Calculated properties

Ca2LaInTe4 (space group P2/m) | r²SCAN+rVV10 | isochoric heat capacity (50 K): 107.2 J/(mol K) | isochoric heat capacity (100 K): 164.8 J/(mol K) | isochoric heat capacity (200 K): 189.6 J/(mol K) | isochoric heat capacity (298 K): 195.2 J/(mol K) | isochoric heat capacity (600 K): 198.4 J/(mol K) | isochoric heat capacity (1000 K): 199.2 J/(mol K)
ScPdGe (space group P6̄2m) | r2SCAN | isochoric heat capacity (50 K): 21.6 J/(mol K) | isochoric heat capacity (100 K): 48.3 J/(mol K) | isochoric heat capacity (200 K): 66.0 J/(mol K) | isochoric heat capacity (298 K): 70.8 J/(mol K) | isochoric heat capacity (600 K): 73.8 J/(mol K) | isochoric heat capacity (1000 K): 74.4 J/(mol K)
ordered BaTe₀.₅S₀.₅ (space group R3̄m) | r²SCAN+rVV10 | isochoric heat capacity (50 K): 26.0 J/(mol K) | isochoric heat capacity (100 K): 40.8 J/(mol K) | isochoric heat capacity (200 K): 47.2 J/(mol K) | isochoric heat capacity (298 K): 48.6 J/(mol K) | isochoric heat capacity (600 K): 49.6 J/(mol K) | isochoric heat capacity (1000 K): 49.8 J/(mol K)
BaIrSbO₆ (space group P312) | r2SCAN | isochoric heat capacity (50 K): 37.8 J/(mol K) | isochoric heat capacity (100 K): 78.3 J/(mol K) | isochoric heat capacity (200 K): 136.8 J/(mol K) | isochoric heat capacity (298 K): 171.9 J/(mol K) | isochoric heat capacity (600 K): 207.9 J/(mol K) | isochoric heat capacity (1000 K): 217.8 J/(mol K)
zircon-type scandium orthophosphate (ScPO4) (space group I4₁/amd) | r2SCAN | isochoric heat capacity (50 K): 6.6 J/(mol K) | isochoric heat capacity (100 K): 31.2 J/(mol K) | isochoric heat capacity (200 K): 72.0 J/(mol K) | isochoric heat capacity (298 K): 96.0 J/(mol K) | isochoric heat capacity (600 K): 129.0 J/(mol K) | isochoric heat capacity (1000 K): 141.0 J/(mol K) [experimental value: heat capacity = 93.05 J/(mol K) (298 K)]
TiS3 (space group P21/m) | r²SCAN+rVV10 | isochoric heat capacity (50 K): 14.4 J/(mol K) | isochoric heat capacity (100 K): 42.8 J/(mol K) | isochoric heat capacity (200 K): 74.4 J/(mol K) | isochoric heat capacity (298 K): 86.4 J/(mol K) | isochoric heat capacity (600 K): 96.0 J/(mol K) | isochoric heat capacity (1000 K): 98.4 J/(mol K)
CdMn₇O₁₂ (space group Im3̄) | r²SCAN+U | isochoric heat capacity (50 K): 62 J/(mol K) | isochoric heat capacity (100 K): 156 J/(mol K) | isochoric heat capacity (200 K): 314 J/(mol K) | isochoric heat capacity (298 K): 394 J/(mol K) | isochoric heat capacity (600 K): 468 J/(mol K) | isochoric heat capacity (1000 K): 488 J/(mol K)
RbB₃N₂H₁₂ (space group P2₁/c) | r2SCAN | isochoric heat capacity (50 K): 41 J/(mol K) | isochoric heat capacity (100 K): 77 J/(mol K) | isochoric heat capacity (200 K): 121 J/(mol K) | isochoric heat capacity (298 K): 160 J/(mol K) | isochoric heat capacity (600 K): 265 J/(mol K) | isochoric heat capacity (1000 K): 340 J/(mol K)